Computed values

| crystal | symmetry | functional | average interband contribution to Im(ε) in the 800–2500 nm range |
|---|---|---|---|
| tetragonal AsScTe | P4/nmm, #129 | DFT (r2SCAN) | 20 |
| monoclinic Au$_{11}$CaCu | C2/m, #12 | DFT (r2SCAN) | 41 |
| orthorhombic AuIn$_2$Se | Cmc2$_1$, #36 | r2SCAN+rVV10 | 12 |
| monoclinic AgAu$_3$In | P2$_1$/m, #11 | DFT (r2SCAN) | 48 |
| tetragonal B$_2$CHoRh$_2$ | I4/mmm, #139 | DFT (r2SCAN) | 23 |
| Sc5Ru4Zn | P4/mmm | DFT (r2SCAN) | 13 |
| hexagonal B$_4$CaTa | P6/mmm, #191 | DFT (r2SCAN) | 12 |
| tetragonal AlCo$_2$Fe$_2$GaNi$_2$ | P-4m2, #115 | DFT (r2SCAN) | 5.6 |